Calculated properties

Q: What does r²SCAN give for Ca3LaGaSb4 (No. 12)?
A: The unit cell volume (Z = 4) is 1119 Å³.